DFT results

Li3Mg5PbBi3 [R3m] by r2SCAN → net magnetic moment 0.00 μB/formula unit